- Cu3Nb2O12Ti2 (C2/m, No. 12): r²SCAN calculated bandgap energy 1.1 eV